DFT results

Q: What does rVV10 give for a neutral H vacancy in Li2HOCl (P4mm) (40-atom cell)?
A: The net spin magnetic moment per cell is 1 μB and the max. atomic spin moment m_s is 0.771 μB.